{"formula": "Ga5As5H5I2BrCl2", "sg": "Pmn21", "xc": "HSE06+D3", "volume of the unit cell [Å³]": 901.6, "number of formula units Z": 2, "volume per atom [Å³]": 22.54}
{"formula": "NiSi2", "sg": "P4/mmm", "xc": "PBEsol", "unit cell volume [Å³]": 38.82, "number of formula units Z": 1, "volume per atom [Å³]": 12.94}
{"formula": "Sn2Ge2S3Te", "sg": "Pm", "xc": "rev-vdW-DF2", "unit cell volume [Å³]": 199.1, "number of formula units Z": 1}
{"formula": "Y6WS12", "sg": "R-3", "xc": "PBEsol", "conventional cell volume (hexagonal axes) [Å³]": 1272, "number of formula units Z": 3}